Computed values

[PBEsol+DMFT] MgCo2BiO6 (space group R3): electronic specific heat coefficient Cel/T = 14.92 mJ/(mol K²)
[PBEsol+DMFT] WZr2TiN2 (space group Amm2): electronic specific heat coefficient Cel/T = 8.838 mJ/(mol K²)
[PBEsol+DMFT] Ru4Pd4Ni (space group I4/mmm): electronic specific heat coefficient Cel/T = 39.105 mJ/(mol K²)
[PBEsol+DMFT] YFeB (space group P4/nmm): electronic specific heat coefficient Cel/T = 11.745 mJ/(mol K²)
[PBEsol+DMFT] TiTaSb (space group I4/mmm): electronic specific heat coefficient Cel/T = 4.965 mJ/(mol K²)
[PBEsol+DMFT] Nb3B4 (space group Immm): electronic specific heat coefficient Cel/T = 5.201 mJ/(mol K²)
[PBEsol+DMFT] Pt5NiPd4 (space group P4/mmm): electronic specific heat coefficient Cel/T = 39.73 mJ/(mol K²)
[PBEsol+DMFT] NiSi2P3 (space group Cm): electronic specific heat coefficient Cel/T = 5.364 mJ/(mol K²)
[PBEsol+DMFT] B20 CrGe, -0.75% uniaxial strain along [111]: electronic specific heat coefficient Cel/T = 13.052 mJ/(mol K²)
[PBEsol+DMFT] RhIn2 (space group Fm-3m): electronic specific heat coefficient Cel/T = 3.663 mJ/(mol K²)
[PBEsol+DMFT] Nb3SiN (space group Cmcm): electronic specific heat coefficient Cel/T = 5.770 mJ/(mol K²)
[PBEsol+DMFT] Co5Pt2 (space group C2/m), (001) slab, 11.4 Å film: electronic specific heat coefficient Cel/T = 147.07 mJ/(mol K²)
[PBEsol+DMFT] PdNi2In (space group I-4m2): electronic specific heat coefficient Cel/T = 16.688 mJ/(mol K²)
[PBEsol+DMFT] MgFe6As4 (space group P-6m2): electronic specific heat coefficient Cel/T = 50.25 mJ/(mol K²)
[PBEsol+DMFT] Hf4MoPd (space group P4/mmm): electronic specific heat coefficient Cel/T = 18.462 mJ/(mol K²)
[PBEsol+DMFT] Rh3Co4 (space group R-3m), (11-20) slab, 5.2 Å film: electronic specific heat coefficient Cel/T = 179.76 mJ/(mol K²)